Calculated properties

We ran PBEsol + SOC on Ir₂B₃ in P6₃/mmc and found that its resistivity at 300 K (a) is 38 μΩ cm and its resistivity at 300 K (c) is 400 μΩ cm. We ran r2SCAN+rVV10 on BeSnBi2 in P3m1 and found that its energy above competing phases is 38 meV/atom and its states at Fermi level is 0.10 per eV per atom. We ran DFT (PBEsol) on Na3InI2Cl4 in P-1 (+3% biaxial strain in the (001) plane) and found that its calculated band gap is 2.00 eV. We ran HSE06@PBE on WHfO₅ in C2/m (ε = +1% along [001], all other strain components zero) and found that its calculated band gap is 3.78 eV. When Cu₂Sc₅Te in I4/mcm is calculated with r2SCAN meta-GGA, the absorption of a small sphere in water (400 to 700 nm) is 21 μm²/μm³ and the absorption of a small sphere in water (700 to 1350 nm) is 6.6 μm²/μm³. When Cd4HgZnSe6 in P3m1 is calculated with Stillinger-Weber (force field), the elastic constant C44 is 24.31 GPa, the Poisson's ratio (Hill average) is 0.282, the longitudinal speed of sound in a polycrystal is 3.893 km/s, the transverse speed of sound in a polycrystal is 2.144 km/s and the elastic Debye temperature is 237.6 K. When WTl₃F₇ in R3m is calculated with r2SCAN+U, the sizes of spin moments (with spin-orbit coupling, W) is 0.95 μB and the net spin moment (with spin-orbit coupling) is 1.96 μB per formula unit. When Ag₃Gd₂CsTe₅ in Cmcm is calculated with r2SCAN+rVV10, the electron density of states mass is 2.0 m_e, the effective density of conduction states at 300 K is 7.2e+19 per cm³, the distance to the next conduction band of its spin is 0.00 eV, the hole mass is 0.44 m_e, the hole density of states mass is 0.57 m_e and the effective density of valence states at 300 K is 1.1e+19 per cm³. When Ba4PbF10 in I4/mmm is calculated with r2SCAN meta-GGA, the mean Bader charge (Ba) is 1.72 e, the mean Bader charge (Pb) is 1.62 e and the mean Bader charge (F) is -0.85 e. We ran MACE-MPA-0 (machine-learned potential) on In₇P₃As₃Sb in Imm2 (sheared by +2.25% between the [100] and [001] axes) and found that its energy relative to the unstrained cell is 1.435 meV/atom and its shear stress is 0.702 GPa. When Zn₄Pd₂LaCa₃ in C2 is calculated with HISS, the density of states within about 0.4 eV of the Fermi level is 0.403 states/eV per atom and the energy of mixing from Ca2PdZn2 and La2PdZn2 in the Immm structure is 2.665 meV/atom. We ran r2SCAN meta-GGA on potassium fluoroselenite in P2₁/m (under uniaxial strain of +0.8% in the [100] direction) and found that its calculated band gap is 3.85 eV. When Al₂Mo₅V in P4̄m2 is calculated with r2SCAN meta-GGA, the absorption of a small sphere in water (400 to 700 nm) is 9.0 μm²/μm³ and the absorption of a small sphere in water (700 to 1350 nm) is 3.3 μm²/μm³. We ran r2SCAN meta-GGA on AuRhLa₂ in P2₁/m and found that its formation energy is -0.85 eV/atom. We ran r2SCAN + SOC on SnBa₂SbAs in P2₁/m (remark: The undoped crystal's own electrons and holes change the coefficient by 10 μV/K or more up to 10¹⁹ per cm³ at 300 K, up to 10²⁰ at 600 K and up to 10²⁰ at 900 K, and the second set's often at heavier doping and lower temperature too. Those values, of which some even have their sign reversed, hang on the gap, and on giving electrons and holes the same relaxation time. r2SCAN usually makes a gap too narrow. HSE06 gives these bands a gap of 0.28 eV) and found that its undoped Seebeck coefficient (third, 600 K) is -18 μV/K and its undoped Seebeck coefficient (third, 900 K) is -32 μV/K. We ran r2SCAN with HSE06 band edges on TiN/AlAs(110) (remark: this method failed a lab check: a barrier's change between two contacts on one III–V crystal; this method failed a lab check: a barrier's change between two nitrides or other such compounds on Si or Ge) and found that its electron barrier is 0.677 eV and its hole barrier is 1.32 eV. When CuNi₃Ge₂ in Imma is calculated with r2SCAN meta-GGA, the interband ε2 (0.5 eV) is 76, the interband ε2 (0.75 eV) is 29, the interband ε2 (1 eV) is 19, the interband ε2 (1.25 eV) is 18, the interband ε2 (1.5 eV) is 18 and the interband ε2 (2 eV) is 16. We ran r2SCAN+rVV10 on SnCa₄O₅ in I4/m and found that its density is 4.19 g/cm³, its energy above competing phases is 160 meV/atom and its cohesive energy is 5.45 eV/atom. We ran r2SCAN+D4 on Br incorporated on the N sublattice in NaCl-type gallium nitride (1/27 substitution) and found that its substitution energy is 5.50 eV. We ran r2SCAN+rVV10 with HSE06 band edges on P incorporated on the S sublattice in TiBa₂S₄ in Pnma (4c lattice site at (0.19, 0.25, 0.4) in reduced coordinates) and found that its transition level above valence band (+3/+2) is 0.74 eV, its transition level below conduction band (+3/+2) is 2.21 eV, its transition level above valence band (+2/+1) is 1.02 eV, its transition level below conduction band (+2/+1) is 1.93 eV, its transition level above valence band (+1/-1) is 1.35 eV and its transition level below conduction band (+1/-1) is 1.60 eV. We ran r2SCAN meta-GGA on In2Si in C2/m and found that its density is 5.70 g/cm³, its cohesive energy is 3.14 eV/atom and its states at Fermi level is 0.27 per eV per atom. We ran rVV10 on BaAs₂Te₄ in R3̄m and found that its bulk modulus is 38 GPa. When Ba4CrTiS8 in Pmc21 is calculated with r2SCAN meta-GGA (remark: the magnetic order is undecided), the net magnetic moment is 0.14 μB/atom. When F on Te's site in PbSnTe2 in R3m (site 3a at 0 0 0.77) is calculated with r2SCAN+rVV10 with HSE06 band edges, the transition level above valence band (+1/-1) is 0.31 eV and the transition level below conduction band (+1/-1) is 0.22 eV. When K2Na(NH2)3 in P42/m is calculated with HSE06 hybrid DFT, the calculated least direct gap is 3.60 eV and the calculated band gap with spin-orbit coupling is 3.52 eV. We ran r2SCAN meta-GGA on Ti₆ON in P3̄1c and found that its density is 4.82 g/cm³, its energy above competing phases is 15 meV/atom, its cohesive energy is 5.77 eV/atom and its states at Fermi level is 0.71 per eV per atom. We ran r2SCAN shifted to the HSE06 gap on FeK₂IO₆ in Fm3̄m and found that its direct absorption at 589 nm is 0.00 per μm and its efficiency of an ideal solar cell 0.5 μm thick by direct absorption is 11.3 %. When ZnRh₅W₄ in P4/mmm is calculated with SevenNet-l3i5 (machine-learned potential), the volume is 15.0 Å³/atom. When Na5SrTaP4 in Cc is calculated with r2SCAN meta-GGA, the mean Bader charge (Na) is 0.83 e, the mean Bader charge (Sr) is 1.41 e, the mean Bader charge (Ta) is 1.50 e and the mean Bader charge (P) is -1.76 e. We ran r2SCAN meta-GGA on neutral Ni on the Pt site (site 3 of 3) in Ga₃NiPt₄La₂ in P4̄m2 (30-atom supercell) and found that its mean outward shift of the defect site's first shell of neighbours is -0.190 Å and its largest shift of a host atom is 0.301 Å. We ran DFT (PBEsol) on CoTi₂ in I4/mmm (under an applied pressure of 2 GPa) and found that its lowest optical phonon at the zone centre (negative if imaginary) is 193.2 cm⁻¹. When a film of orthorhombic perovskite CaMnO₃(010) on cubic PrN(100) is calculated with r2SCAN+rVV10, the work of separation is 4.39 J/m², the shortest distance across is 1.98 Å and the interface dipole is 3.13 eV.